First-principles data

Ga5AlNP5 in Cm, monoclinic
functional: PET-MAD-S 1.6 (machine-learned potential)
volume of the conventional unit cell (Z = 2): 447.8 Å³
volume per atom: 18.66 Å³

MnNi in P4/mmm, tetragonal
functional: r2SCAN+D4
volume of the conventional unit cell: 24.72 Å³
number of atoms in the cell: 2

ThGeI6 in P-31c, trigonal
functional: r2SCAN+rVV10
volume of the conventional unit cell: 652.5 Å³
number of formula units Z: 2
volume per atom: 40.78 Å³

TlZn2TaO6 in R3, rhombohedral
functional: r2SCAN+rVV10
volume of the conventional unit cell (hexagonal axes): 348.6 Å³
number of formula units Z: 3

HfWO4 in Pmn21, orthorhombic
functional: PET-OMat-S (machine-learned potential)
remark: doubtful: it relaxed to a cell whose proportions differ from the given one's by over 8%
volume of the conventional unit cell (Z = 2): 150.5 Å³

PbCu2O3 in Cmmm, orthorhombic
functional: DFT-r2SCAN
volume of the conventional unit cell (12 atoms): 163.9 Å³
volume per atom: 13.66 Å³

Ba2O in P4/nmm, tetragonal
functional: OFR2
volume of the conventional unit cell (Z = 2): 240.9 Å³
volume per atom: 40.15 Å³

BeZnSnGeP4 in C2
functional: DFT-HSE06
volume of the conventional unit cell (Z = 2): 319.1 Å³
volume per atom: 19.95 Å³